Computed values

Sc2Pd3Al [P-3m1] by r²SCAN => unit cell volume 199.2 Å³, number of formula units Z 2
Pb2CdF6 [P-3m1] by GGA-PBE => unit cell volume (9 atoms) 149.4 Å³, volume per atom 16.60 Å³
Ga4TeSe3 [P2/m] by PET-OMAD-S+D3(BJ) (machine-learned potential) => unit cell volume 387.7 Å³, number of formula units Z 2
W3Ag [Pm-3m] by GGA-PBEsol => unit cell volume (4 atoms) 62.62 Å³
Ti2Si [I4/mmm] by r²SCAN => unit cell volume 92.28 Å³, number of atoms in the cell 6
Ta2NiAl3 [R-3m] by MACE-MPA-0 (machine-learned potential) => conventional cell volume (hexagonal axes, 18 atoms) 266.3 Å³
A15 V3Ir by DFT-LDA => cell volume V (8 atoms) 103.5 Å³
L21 YCu2In by PET-OMAD-S (machine-learned potential) => unit-cell volume 279.5 Å³, number of formula units Z 4
NaScCrO4 [P21] by PBE+U => conventional cell volume (Z = 4) 309.7 Å³, volume per atom 11.06 Å³
CsUO3F [P21/m] by r²SCAN => volume of the unit cell (12 atoms) 229.2 Å³
InGa3PAs2Sb [Pmm2] by GGA-PBEsol => unit cell volume 197.6 Å³, number of atoms in the cell 8
Ti3WCo2 [P4/mmm] by EAM (force field) => unit cell volume (Z = 1) 91.08 Å³
Na3BiZn2O6 [C2/m] by r²SCAN => volume of the unit cell 277.2 Å³, number of atoms in the cell 24
Sr2GdSbO6 [Fm-3m] by PBE+U => volume of the conventional unit cell 606.0 Å³, number of atoms in the cell 40
Sn3Ge2CPb2 [R3m] by HSE => cell volume (hexagonal axes, Z = 3) 691.1 Å³
LaVO4 [P21/c] by PBE+U => cell volume V 342.0 Å³, number of formula units Z 4, volume per atom 14.25 Å³
Y4SeTe2 [R-3m] by r²SCAN => unit-cell volume (hexagonal axes, Z = 3) 611.0 Å³
YPt2In [P63/mmc] by r²SCAN => unit cell volume (Z = 2) 161.4 Å³, volume per atom 20.18 Å³
Sn5SiGe6 [P31m] by PET-OMAD-S (machine-learned potential) => volume of the conventional unit cell (Z = 1) 325.4 Å³
YMnCo4 [F-43m] by r²SCAN => conventional cell volume 335.0 Å³, number of atoms in the cell 24
MgNiGe [P4/nmm] by r²SCAN => cell volume (Z = 2) 93.30 Å³
Lu5Sn3 [P63/mcm] by rVV10 => unit cell volume 426.7 Å³, number of formula units Z 2, volume per atom 26.67 Å³
BaLaNi2S6 [Fm-3m] by PET-OMat-S (machine-learned potential) => cell volume V 779.8 Å³, number of formula units Z 4, volume per atom 19.49 Å³
Na3Sc3Ga2N6 [P-6] by r²SCAN => unit cell volume (14 atoms) 186.7 Å³
InGa2BSb4 [R3m] by r²SCAN => unit cell volume (hexagonal axes) 664.2 Å³, number of atoms in the cell 24
Y3Cm2P4 [R-3m] by r²SCAN => volume of the conventional unit cell (hexagonal axes) 682.6 Å³, number of atoms in the cell 27, volume per atom 25.28 Å³
MgPd3Ag2 [P-3m1] by EAM (force field) => unit cell volume (6 atoms) 100.1 Å³, volume per atom 16.69 Å³
BeS [P42/mnm] by BEEF-vdW => cell volume 121.8 Å³, number of formula units Z 4, volume per atom 15.23 Å³
CuPt-ordered In0.5Ga0.5Sb by DFT-LDA => unit-cell volume (hexagonal axes, 12 atoms) 369.3 Å³, volume per atom 30.78 Å³
ScNi2Al [P4/mmm] by PET-OMat-S (machine-learned potential) => cell volume (Z = 1) 55.75 Å³, volume per atom 13.94 Å³
WN [P63mc] by GGA-PBEsol => volume of the conventional unit cell 46.18 Å³, number of formula units Z 2
scheelite ScVO4 by r2SCANh => conventional cell volume 248.2 Å³, number of atoms in the cell 24